Calculated properties

tetragonal SrYSn6 (P4/mmm) by r²SCAN => nearest neighbours (Sn–Sn) 3.31 Å, nearest neighbours (Y–Sn) 3.31 Å, nearest neighbours (Sr–Sn) 3.39 Å